Computed values

| Compound | Space group | System | Functional | Remark | Result | experiment |
|---|---|---|---|---|---|---|
| V9Os3Ir2B22 | P-6m2, #187 | along: 0 0 1 | r2SCAN meta-GGA | - | ideal tensile strength along the c axis 56.0 GPa; ε at σ_max in tension 24 % | - |
| BaAu2SnS4 | C2221, #20 | lanthanum replacing barium (La_Ba) | r²SCAN+rVV10 with HSE06 band edges | further charges may be stable | (+1/-1) level relative to the valence band maximum 1.15 eV; (+1/-1) level's depth below the conduction band minimum 0.33 eV | - |
| LaYNi | P21/m, #11 | - | r2SCAN meta-GGA | - | C44 19.9 GPa; C55 16.0 GPa; C66 35.4 GPa; C15 -1.1 GPa; C25 -6.4 GPa; C35 10.3 GPa | - |
| amorphous Zn67Ga26In7 oxide | - | - | r²SCAN+rVV10 | a learned potential made the glass; this method failed its lab check; its conductivities tend to be low | Allen-Feldman thermal conductivity at room temperature 0.765 W/m·K; coefficient of thermal diffusivity at room temperature 0.291 mm²/s | - |
| Ba2Ag4Ga3Al | P-4m2, #115 | - | r2SCAN meta-GGA | - | ρλ product along the least favorable axis 43.1 ×10⁻¹⁶ Ω m² | - |
| ZrRu3C | Pm-3m | - | r2SCAN meta-GGA | - | surface energy γ of the lowest-energy face in its most stable termination 2.34 J/m2; work function Φ for the most stable facet and termination 5.02 eV | - |
| AlPO4 | P21/c, #14 | - | r2SCAN meta-GGA | - | formation enthalpy -2.8 eV/atom | AlPO4 (phase not stated): formation enthalpy = -1733.8 kJ/mol (single crystal, 298 K) |
| Cs3NaMn2I9 | P-3m1, #164 | - | r²SCAN+U+rVV10 | - | ρλ product along the least favorable axis 273 ×10⁻¹⁶ Ω m²; degree of transport spin polarisation 92 % | - |
| BaCa4Cd | P4/mmm, #123 | biaxially strained by -1.5% in the (001) plane | HSE06 hybrid DFT | - | wavenumber of the lowest-lying optical phonon at the Brillouin zone centre (negative if imaginary) 38.12 cm-1 | - |
| CsMg2Zn2P3 | Pmmm, #47 | - | HSE06 hybrid DFT | - | calculated bandgap 1.8 eV | - |
| RbZnScF6 | Imma, #74 | - | r2SCAN meta-GGA | - | Rb-site V_zz -1.80 ×10²¹ V/m²; Rb-site field-gradient asymmetry parameter 0.47; magnitude of C_Q(Rb) 5.80 MHz; Rb NQR frequency ν_NQR (highest line) 3.01 MHz; Zn-site V_zz -4.37 ×10²¹ V/m²; Zn-site field-gradient asymmetry parameter 0.23 | - |
| AcScF6 | R-3 | - | r2SCAN meta-GGA | - | Sc–F nearest-neighbor distance 2.02 Å; Ac–F nearest-neighbor distance 2.42 Å | - |